Calculated properties

Crystal	Symmetry	Method	r2SCAN mean in-plane electron effective mass me* [m_e]
Cd₂SeBr₂	No. 164	derived from a calculation of effective masses (r²SCAN on HSE06+D3's structure, without spin-orbit coupling)	0.24